| crystal | symmetry | theory | zero-point shift of the gap, with r2SCAN's phonons [meV] | shift of the gap at 300 K from the static crystal's, with r2SCAN's phonons [meV] | change of the gap with temperature near 300 K, with r2SCAN's phonons [meV/K] |
|---|---|---|---|---|---|
| ZnInGaSe₄ | #82 | r²SCAN's harmonic phonons, and in part a learned potential's expansion of a structure that it relaxed and DFT didn't | -77 | -204 | -0.565 |